Crystal & Space group & Method & Remark & Result \\
\hline
orthorhombic ordered Hf$_{0.5}$Ti$_{0.5}$Si & No. 65 & PBEsol & - & unit cell volume 124.8 Å³; number of atoms in the cell 8; volume per atom 15.59 Å³ \\
Si3Sn & Cm & PBEsol & - & cell volume V 155.9 Å³; number of atoms in the cell 8 \\
cubic actinium dihydride & No. 225 & r²SCAN & - & cell volume 207.4 Å³; number of atoms in the cell 12 \\
orthorhombic CoCu$_3$Mn$_4$Zn$_8$ & No. 69 & PBEsol & - & unit cell volume (64 atoms) 801.4 Å³; volume per atom 12.52 Å³ \\
orthorhombic tantalum diantimonide & No. 71 & PBEsol & - & cell volume V (12 atoms) 282.4 Å³ \\
triclinic C$_{28}$H$_{26}$Sn$_2$ & No. 2 & rVV10 & - & cell volume 578.1 Å³; number of formula units Z 1 \\
rhombohedral Mo$_6$Nb & No. 166 & PBEsol & - & cell volume V (hexagonal axes) 326.7 Å³; number of formula units Z 3 \\
tetragonal CdNbNi$_6$ & No. 123 & r²SCAN & - & conventional cell volume (8 atoms) 97.83 Å³; volume per atom 12.23 Å³ \\
orthorhombic Cs$_4$H$_4$PdPt & No. 65 & r2SCAN+SOC & - & cell volume V (Z = 2) 533.0 Å³ \\
orthorhombic Cd$_3$PbTe$_4$ & No. 25 & r²SCAN & - & unit cell volume (Z = 1) 305.7 Å³; volume per atom 38.21 Å³ \\
trigonal CaCs$_2$F$_6$Zn & No. 164 & r²SCAN & - & unit cell volume (10 atoms) 202.1 Å³; volume per atom 20.21 Å³ \\
tetragonal Ge$_4$SiSn & No. 119 & PBEsol & - & unit cell volume (Z = 2) 290.1 Å³ \\
zinc-blende HgSe & F-43m & r2SCAN+rVV10 & - & unit cell volume 232.1 Å³; number of atoms in the cell 8; volume per atom 29.01 Å³ \\
orthorhombic Nb$_2$NiS$_4$ & No. 58 & r²SCAN & - & conventional cell volume 232.8 Å³; number of formula units Z 2; volume per atom 16.63 Å³ \\
orthorhombic K$_2$Na$_2$Sb$_2$F$_{10}$·3H$_2$O & No. 63 & r²SCAN & - & cell volume (Z = 4) 1262 Å³ \\
HfSnSe2Te2 & P-3m1 & LDA & - & unit cell volume (Z = 1) 156.9 Å³; volume per atom 26.14 Å³ \\
Pd4Pt5Al4 & I4/m & r²SCAN & - & cell volume 379.6 Å³; number of atoms in the cell 26 \\
Tl2Mn3F8 & C2/m & r2SCAN+U & - & unit-cell volume 459.4 Å³; number of atoms in the cell 26 \\
monoclinic mercury(II) orthoborate & No. 12 & PBEsol & - & unit-cell volume 315.3 Å³; number of formula units Z 2 \\
Ti7Ru & I4/mmm & PBEsol & - & cell volume (Z = 2) 253.4 Å³ \\
tetragonal GeSi$_2$ & No. 119 & LDA & - & cell volume (12 atoms) 246.3 Å³ \\
tetragonal CaNRu & No. 131 & r2SCAN+SOC & - & unit cell volume (Z = 2) 94.58 Å³ \\
tetragonal AgF$_7$Rb$_3$ & No. 127 & r²SCAN & - & volume of the unit cell (22 atoms) 396.0 Å³; volume per atom 18.00 Å³ \\
tetragonal zirconium trialuminide & - & EAM (force field) & - & cell volume (Z = 4) 295.6 Å³ \\
rhombohedral Al$_2$Ga$_2$GePd & No. 160 & PET-OMat-S (machine-learned potential) & - & unit cell volume (hexagonal axes, 18 atoms) 340.6 Å³; volume per atom 18.92 Å³ \\
Na2HgO2 & I4/mmm & PBE & - & volume of the unit cell 161.1 Å³; number of atoms in the cell 10 \\
half-Heusler titanium cobalt antimonide & - & B3LYP & - & unit cell volume (12 atoms) 204.5 Å³; volume per atom 17.04 Å³ \\
cubic lanthanum orthoferrite & - & PBEsol & doubtful & unit-cell volume 55.15 Å³; number of formula units Z 1 \\
tetragonal C$_4$ThZn$_4$ & No. 87 & r²SCAN & - & volume of the unit cell (Z = 2) 232.6 Å³ \\
orthorhombic perovskite yttrium scandate & - & SevenNet-0 (machine-learned potential) & - & unit-cell volume 251.6 Å³; number of formula units Z 4; volume per atom 12.58 Å³ \\
orthorhombic Bi$_2$GeSe$_2$Te$_2$ & No. 44 & PET-OMAD-S (machine-learned potential) & - & cell volume 419.7 Å³; number of formula units Z 2; volume per atom 29.98 Å³ \\
orthorhombic As$_3$Ga$_5$P$_2$ & No. 44 & PET-OMAD-S+D3(BJ) (machine-learned potential) & - & unit-cell volume 419.2 Å³; number of formula units Z 2; volume per atom 20.96 Å³ \\